DFT results

DFT-PBE predicts that trigonal TiO2 (P3221) has a volume of the unit cell of 181.8 Å³, a number of formula units Z of 3 and a volume per atom of 20.20 Å³.
DFT-r2SCAN gives Rb2K3AgO2Te (Pmm2) a unit-cell volume of 284.6 Å³ and a number of atoms in the cell of 9.
DFT-PBE gives triclinic HfZrTi2O8 (P1) a volume of the unit cell of 130.7 Å³, a number of formula units Z of 1 and a volume per atom of 10.89 Å³.
DFT-PBE gives rock-salt CsH (Fm-3m) a unit cell volume (Z = 4) of 266.3 Å³.
DFT (LDA) predicts that orthorhombic Nb5MoC6 (Cmcm) has a unit cell volume of 511.2 Å³ and a number of formula units Z of 4.
HSEsol predicts that orthorhombic LiBiS2 (Cmcm) has a volume of the conventional unit cell (Z = 4) of 358.1 Å³.
r²SCAN+U predicts that tetragonal Sr3MnO5 (P4/mmm) has a unit-cell volume of 250.0 Å³, a number of formula units Z of 2 and a volume per atom of 13.89 Å³.
HSE12s gives orthorhombic RbKCu2O2 (Amm2) a volume of the conventional unit cell of 276.5 Å³ and a number of formula units Z of 2.